Calculations on rhombohedral SrPtCl<sub>6</sub> (R-3m) with r²SCAN+rVV10 shifted to the HSE06 gap yield a refractive index at long wavelengths of 2.14, an electronic permittivity of 4.58, a refractive index at 589 nm of 2.28, a birefringence at long wavelengths of 0.143, a birefringence at 589 nm of 0.176 and a Abbe number of 9.1.

Calculations on Ba2Cu2ZrSe5 (C2/m) with r²SCAN+rVV10 shifted to the HSE06 gap yield a refractive index at long wavelengths of 2.96, an electronic permittivity of 8.76, a refractive index at 589 nm of 3.63, a birefringence at long wavelengths of 0.380, a birefringence at 589 nm of 1.349 and an onset of direct absorption at 1 per μm of 0.92 eV.

With r²SCAN shifted to the HSE06 gap + spin-orbit coupling, we obtain for monoclinic Li<sub>3</sub>YSc<sub>2</sub>Te<sub>6</sub> (C2/m) a refractive index at long wavelengths of 2.89, an electronic permittivity of 8.36, a refractive index at 589 nm of 3.59, a birefringence at long wavelengths of 0.214, a birefringence at 589 nm of 0.551 and an onset of direct absorption at 1 per μm of 1.84 eV.

Calculations on BaBi4Ti4O15 (I4/mmm) with r²SCAN shifted to the HSE06 gap yield a refractive index at long wavelengths of 2.46, an electronic permittivity of 6.03, a refractive index at 589 nm of 2.56, a birefringence at long wavelengths of 0.034, a birefringence at 589 nm of 0.041 and a Abbe number of 19.